According to HISS, HfPV [P-62m] has a total magnetization per formula unit of 1.47 μ_B. At the r2SCAN+rVV10 level, CdCl2 (cadmium dichloride) [P-3m1] shows a magnetic moment of 0.00 μB per formula unit. According to r2SCAN, BaIr2O5 [P4/mmm] has a magnetic moment per formula unit of 0.00 μB. At the PBE level, AlSc2Tc [Fm-3m] shows a magnetic moment of 0.00 μB per formula unit. According to r2SCAN+rVV10, CrK2Pu2Se6 [C2/m] has a magnetic moment of 12.00 μB/formula unit. At the r2SCAN level, Sr2AlMnO5F [Pmmm] (remark: not the ground state) shows a magnetic moment per formula unit of 3.08 μB. At the r2SCAN level, Nb2O5Sr2 [P4/mmm] shows a magnetic moment per formula unit of 0.7 μB. According to r2SCAN+U, GaO4V2 [I41/amd] has a net magnetic moment of 0.00 μB per formula unit. According to r2SCAN+rVV10, F6RbV [R-3] has a total spin moment per formula unit of 0.00 μB. According to r2SCAN+rVV10, Au2GeS4Sr [I222] has a net moment per formula unit of 0.00 μB. At the r2SCAN+U+rVV10 level, Br5Fr2Ni [I4mm] shows a total magnetization per formula unit of 1.00 μ_B. At the PBE level, CaSn [Pm-3m] shows a total magnetic moment per formula unit of 0.00 μB. According to HSE06, CoP2U [P4/nmm] has a net moment of 2.63 μB/formula unit. At the r2SCAN+U level, CaClFeO2 [P21/m] shows a net magnetic moment of 0.00 μB per formula unit. According to r2SCAN, NaV2Se3S [Pm] has a net moment of 3.02 μB/formula unit. According to PBE, As3La4 [R-3m] has a magnetic moment of 0.00 μB/formula unit. According to r2SCAN, Sc3Mn3Fe10As8 [P4mm] has a net moment of 0.00 μB/formula unit. According to r2SCAN, CeRbS2 [R-3m] has a magnetic moment of 1.0 μB per formula unit. At the PBEsol level, LiBe2B2 [I41/amd] shows a net magnetic moment of 0.00 μB/formula unit. According to r2SCAN, MgSi23 [Pm-3n] has a magnetic moment of 0.00 μB/formula unit. According to PBE, Br3Cl3K2Ru [R3m] (remark: another spin order may be lower) has a total spin moment of 2.00 μB/formula unit. At the r2SCAN level, alpha-trizinc divanadate shows a magnetic moment per formula unit of 0.00 μB. At the r2SCAN+D4 level, Se2Br2·H2O [P-1] shows a total spin moment of 0.00 μB per formula unit. According to PBE+D3(BJ), Se4SnV [P3m1] (remark: another spin order may be lower) has a net magnetic moment of 1.09 μB per formula unit. At the r2SCAN level, Ca5Zn3 [I4/mcm] shows a magnetic moment of 0.41 μB per formula unit. According to PBE, Ti2B2C [P63/mmc] has a total spin moment of 0.00 μB per formula unit. According to r2SCAN, Gd2Ge2O7 (gadolinium digermanate) [P41212] has a total spin moment of 0.00 μB/formula unit. According to r2SCAN+U, F9Rb5U [Cmc21] has a total magnetization per formula unit of 2.00 μ_B. According to r2SCAN, EuN2Ti [R-3m] has a net magnetic moment of 0.00 μB/formula unit. At the r2SCAN+rVV10 level, Rh2S5Zr [C2/m] shows a total magnetic moment of 0.00 μB per formula unit. According to r2SCAN, SbSeZr [Pnma] has a magnetic moment of 0.00 μB per formula unit. At the r2SCAN level, CaSnO3 [R-3] shows a total magnetization per formula unit of 0.00 μ_B.